Computed values

| Formula | Space group | Functional | Site moments without 4f moments (V) [μB] |
|---|---|---|---|
| Nd3VO4Se3 | Pm, no. 6 | r2SCAN meta-GGA | 1.50 |